Computed values

- Na2PdPtO4 (space group P2/m): r²SCAN b-axis hole mass m_h,b 2.5 m0, hole effective mass m_h* at 10° to the [101] axis 3.2 m0, hole effective mass m_h* at 8° to the [10−1] axis 8.9 m0
- C7H5CuN3O2 (space group Pnma): r2SCAN+rVV10 b-axis hole mass m_h,b 5.1 m0, c-axis hole effective mass 19 m0, m_h* along a 25 m0
- Rb3YF6 (space group I4/mmm): r²SCAN in-plane (ab) hole effective mass 1.3 m0
- LiAg2VSe4 (space group I-42m): r2SCAN+rVV10 in-plane (ab) hole effective mass 1.0 m0, c-axis hole effective mass 43 m0
- tricalcium tellurate (space group R-3): r²SCAN in-plane (ab) hole effective mass 2.6 m0, c-axis hole effective mass 4.0 m0
- LiMnCrO4 (space group Imma): r2SCAN+U b-axis hole mass m_h,b 1.8 m0, m_h* along a 3.9 m0